DFT results

DFT (r2SCAN) gives AuSbS2 (P3121) an E_form of -0.16 eV per atom.